Computed values

HfPt<sub>5</sub>Si [P4/mmm] was studied in r2SCAN, where its interband ε2 (3 eV) equals 26 and its interband ε2 (5 eV) equals 10. FePS [P2/m] was studied in r2SCAN, where its interband ε2 (0.5 eV) equals 16, its interband ε2 (0.75 eV) equals 7.4, its interband ε2 (1 eV) equals 6.2, its interband ε2 (1.25 eV) equals 8.6, its interband ε2 (1.5 eV) equals 11 and its interband ε2 (2 eV) equals 14. AgBiSr<sub>2</sub> [P4/mmm] was studied in r2SCAN+rVV10, where its interband ε2 (0.5 eV) equals 14, its interband ε2 (0.75 eV) equals 16, its interband ε2 (1 eV) equals 16, its interband ε2 (1.25 eV) equals 19, its interband ε2 (1.5 eV) equals 18 and its interband ε2 (2 eV) equals 13. Co2Ni3 [R-3m] was studied in r2SCAN, where its interband ε2 (3 eV) equals 14 and its interband ε2 (5 eV) equals 4.1. Within r2SCAN, AlCuMg<sub>3</sub>PdY<sub>3</sub> [P-6] is found to have an interband ε2 (3 eV) of 7.6 and an interband ε2 (5 eV) of 6.9. AgZr<sub>3</sub> [Imm2] was studied in r2SCAN, where its interband ε2 (3 eV) equals 15 and its interband ε2 (5 eV) equals 5.9. Within r2SCAN, BaRhZn<sub>2</sub> [R3m] is found to have an interband ε2 (3 eV) of 6.4 and an interband ε2 (5 eV) of 3.3. IrLa<sub>2</sub>Mg<sub>4</sub>Rh [Amm2] was studied in r2SCAN, where its interband ε2 (0.5 eV) equals 60, its interband ε2 (0.75 eV) equals 38, its interband ε2 (1 eV) equals 24, its interband ε2 (1.25 eV) equals 21, its interband ε2 (1.5 eV) equals 22 and its interband ε2 (2 eV) equals 18. Within r2SCAN, Ga<sub>5</sub>Ni<sub>2</sub>Y [Immm] is found to have an interband ε2 (0.5 eV) of 30, an interband ε2 (0.75 eV) of 34, an interband ε2 (1 eV) of 31, an interband ε2 (1.25 eV) of 23, an interband ε2 (1.5 eV) of 22 and an interband ε2 (2 eV) of 26. Within r2SCAN, Fe<sub>4</sub>ZnZr<sub>5</sub> [P4/mmm] is found to have an interband ε2 (0.5 eV) of 66, an interband ε2 (0.75 eV) of 47, an interband ε2 (1 eV) of 45, an interband ε2 (1.25 eV) of 37, an interband ε2 (1.5 eV) of 28 and an interband ε2 (2 eV) of 21. IrRhSnZr [I-4m2] was studied in r2SCAN, where its interband ε2 (3 eV) equals 19 and its interband ε2 (5 eV) equals 14. AgAu<sub>6</sub> [P4/mmm] was studied in r2SCAN, where its interband ε2 (0.5 eV) equals 131, its interband ε2 (0.75 eV) equals 61, its interband ε2 (1 eV) equals 50, its interband ε2 (1.25 eV) equals 23, its interband ε2 (1.5 eV) equals 14 and its interband ε2 (2 eV) equals 7.1.